* ZrZn3 (space group Pmmn): DFT-r2SCAN distance to the convex hull 19 meV atom⁻¹, atomisation energy per atom 2.83 eV atom⁻¹, electronic density of states at the Fermi level N(EF) 0.53 per eV per atom, γ_band 5.00 mJ/(mol K²), ρ_calc 7.36 g/cm3